Calculated properties

TiAgZn [P-6m2] by PBEsol => D(E) averaged from about 0.2 eV below to about 0.2 eV above EF 0.637 states/eV per atom, mean magnitude of the group velocity on the Fermi surface 3.397 10⁵ m/s, arithmetic mean of the Voigt and Reuss shear moduli 39.94 GPa, Hill-averaged Young's modulus 108.1 GPa, elastic modulus C11 229.5 GPa, elastic modulus C12 88.72 GPa
palladium(II) selenide [R3m] by r2SCAN => unscreened Drude plasma energy 3.56 eV, lowest bare plasma energy over all polarisations 2.16 eV, lowest plasmon energy 3.89 eV, width of the transparency window above the plasmon 0.00 eV, negative of the ratio of the real to the imaginary part of the permittivity at 633 nm 0.30, solar absorptance of an opaque sample 40 %
magnesium triflate [R-3] by HSE06+D3 => net magnetization 0.0 μ_B/atom
tau-manganese aluminum [P4/mmm] by r2SCAN => G-modulus 83 GPa, E 193 GPa
InAs (100) [F-43m]/InP (100) [F-43m], coincidence cell 2 by r2SCAN+rVV10 with dielectric-dependent hybrid r2SCAN band edges (remark: this method missed its lab check) => CBM of InAs relative to InP -0.82 eV; vs measured: the interface of InP with InAs: conduction band offset = 0.5 eV (InP's edge is the higher)
YCoNiGe2 [I-4m2] by r2SCAN => main component Vzz of the EFG tensor at Y -1.71 ×10²¹ V/m², electric field gradient asymmetry η at the yttrium nucleus 0.00, main component Vzz of the EFG tensor at Co -2.60 ×10²¹ V/m², electric field gradient asymmetry η at the cobalt nucleus 0.00, magnitude of the Co quadrupole coupling constant 26.4 MHz, highest ν_NQR(Co) 5.66 MHz
Mg2AgGa2Al2 [C2/m] by r2SCAN => ε2 at 3 eV excluding the intraband (Drude) term 13, ε2 at 5 eV excluding the intraband (Drude) term 2.7
Ag2SiSe3 [P21/c] by HSE06 => computed minimum direct band gap 1.77 eV, computed band gap including spin-orbit coupling 1.67 eV
Ga2AlN3 [I-4m2], -1.5% biaxial strain in the (110) plane by LDA => V/N 11 Å3/atom
Zn6S3Se2Te [Cm], neutral point defect Te_{i}, 36-atom cell by r2SCAN0+SOC => computed largest gap near EF 2.769 eV, computed occupied-unoccupied gap 2.769 eV
Ni3Pt4Cu [Pmma] by r2SCAN => computed band gap including spin-orbit coupling 0.00 eV
Sr6CuZn [Amm2] by r2SCAN => ωp 1.99 eV, root-mean-square Fermi velocity 2.67 ×10⁵ m/s, electrical resistivity times electron MFP 36.8 ×10⁻¹⁶ Ω m², smallest principal plasma frequency 1.72 eV, maximum Drude plasma frequency 2.26 eV, product of resistivity and electron mean free path along the most favourable axis 28.3 ×10⁻¹⁶ Ω m²
Ba7Ti2Ta4O21 [R-3m] by r2SCAN => ε(0) 38
BaMgO2(10-12) surface [P3121] by r2SCAN => surface energy γ 1.0 J/m^2
Sr5Ta4O15 [P-3c1], at 600 K by r2SCAN => ω at 50% κph accumulation 64 cm^-1, ω at 90% κph accumulation 277 cm^-1
YMnCo3B [P6/mmm] by r2SCAN => net magnetization 0.0 μ_B/atom
Ta4Nb4Ru [I4/mmm] by PBEsol + SOC => Drude plasma frequency in the a direction 4.8 eV, ωp (E ∥ c) 6.9 eV
Fr2SnBrCl5 [I4mm] by r2SCAN => band gap Eg neglecting spin-orbit coupling (r2SCAN) 2.69 eV
HfZr2Sb2 [P4/mbm] by r2SCAN => density of states at the Fermi level with spin-orbit coupling 0.43 per eV per atom
Fe5P6TeO24 [P1] by HSE06 => max. abs. magnetic moment per Fe atom (within atomic spheres) 4.06 μB, max. abs. magnetic moment per O atom (within atomic spheres) 0.13 μB, max. abs. magnetic moment per Te atom (within atomic spheres) 0.12 μB
Pt13Ni3 [Amm2], neutral point defect Vac_{Pt} (site 6 of 7), 32-atom cell, Ni-rich by MACE-MPA-0 (machine-learned potential) => E_form 1.1 eV
In3AlSbAs3 [Amm2] by LDA => wavenumber of the lowest-lying optical phonon at the Brillouin zone centre (negative if imaginary) 39.43 cm^-1
Pd4AgAl5 [P4/mmm] by r2SCAN => V/N 15 Å3/atom
BaAlSiH(10-10) surface [P3m1], top layer Ba, then Si, from the bulk band edges by r2SCAN => surface ionization potential (IP) 2.0 eV
Ca3Au4Zn7 [C2/m] by r2SCAN => worst-axis resistivity scaling figure of merit ρ0 × λ 21.8 ×10⁻¹⁶ Ω m²
Ba2InTcO6 [Fm-3m] by r2SCAN => formation energy -2.4 eV per atom
CuGa5Se8 [P-42m], at 600 K by r2SCAN => force from third-order IFCs as % of that from second-order IFCs at classical thermal displacements 26, percent 4-phonon contribution to τ⁻¹ of heat-carrying phonons 17, 100 × κC/(κP + κC) 6
Ho2SbO2 [I4/mmm] by r2SCAN => ε2 at 3 eV excluding the intraband (Drude) term 0.83, ε2 at 5 eV excluding the intraband (Drude) term 10
Ti5Hf2C2N5 [P-1], neutral N vacancy (next to 3 Hf and 3 Ti), 28-atom cell, from the pure elements by MACE-MPA-0 (machine-learned potential) => E_form 3.3 eV
Ni2MoO6 [Pbcn] by r2SCAN+U => theoretical density 5.39 g/cc, decomposition energy (negative if stable) 136 meV atom⁻¹
BeCd2Zn2Se5 [Imm2] by HSE06 => computed minimum direct energy gap 2.122 eV
Sc3SiSe2 [P-3m1], spin-orbit: if heavy by r2SCAN => minimum over directions of the phonon-limited resistivity ρ at 300 K (r2SCAN, with SOC correction if any) 26.33 uOhm cm, ratio of worst-direction to best-direction resistivity in r2SCAN, after any SOC correction 1.10, resistivity due to phonon scattering at 77 K, calculated with Ziman's formula 3.86 uOhm cm, (1/ρ)(dρ/dT) of the phonon-limited resistivity at 300 K in r2SCAN with any SOC correction 0.371 % per K, electron Drude lifetime τD at T = 300 K from r2SCAN, with spin–orbit correction if any 11.6 fs, plasma frequency ωp (r²SCAN, with any spin-orbit correction) 3.88 eV